Computed values

Within r²SCAN+U, with HSE06's ε∞, MnAsO4 (P21/c) is found to have a highest vibration at Γ, with the longitudinal shift of 963 cm⁻¹ and a static birefringence of 0.266. LiMnTiO4 (P4_322) was studied in r²SCAN, with HSE06's ε∞, where its highest vibration at Γ, with the longitudinal shift equals 773 cm⁻¹ and its static birefringence equals 1.23. NiMnP2O7 (C2) was studied in r²SCAN+U, with HSE06's ε∞, where its highest vibration at Γ, with the longitudinal shift equals 1219 cm⁻¹.